DFT results

trigonal PtPdTe₂Se₂ in P3m1, trigonal by PET-MAD-S 1.6 (machine-learned potential) → cell volume V (12 atoms) 280.1 Å³
tetragonal SnSi₂Ge₃ in I4̄m2, tetragonal by DFT-PBE → unit cell volume 293.1 Å³, number of formula units Z 2
tetragonal Nb₄N₅ in I4/m, tetragonal by DFT-PBEsol → conventional cell volume (Z = 2) 198.5 Å³, volume per atom 11.03 Å³
monoclinic GeSi₂C₂Sn in Cm, monoclinic by PET-OMAD-S (machine-learned potential) → unit cell volume (24 atoms) 362.8 Å³
orthorhombic YPoI in Pmmn, orthorhombic by r²SCAN+rVV10 → unit cell volume (Z = 2) 235.5 Å³
orthorhombic CaY₂Te₃ in Immm, orthorhombic by r²SCAN+rVV10 → unit-cell volume 355.2 Å³, number of atoms in the cell 12
ZrTiO4 in P21212 by DFT-r2SCAN → volume of the conventional unit cell 136.8 Å³, number of atoms in the cell 12, volume per atom 11.40 Å³
monoclinic Ga₂SeTe₂ in Cc, monoclinic by GAM → cell volume 665.5 Å³, number of atoms in the cell 20
tetragonal Sn₂CdBi₂ in I4/mmm, tetragonal by DFT-PBEsol → volume of the conventional unit cell (Z = 2) 292.6 Å³, volume per atom 29.26 Å³
ScInO3 in R3c by DFT-PBEsol → volume of the conventional unit cell (hexagonal axes, 30 atoms) 365.9 Å³
trigonal ordered ZnSe₀.₅Te₀.₅ in P3m1, trigonal by DFT-PBEsol → volume of the unit cell 100.8 Å³, number of atoms in the cell 4, volume per atom 25.20 Å³
L10 NiFe by MACE-MPA-0 (machine-learned potential) → unit cell volume (Z = 1) 22.77 Å³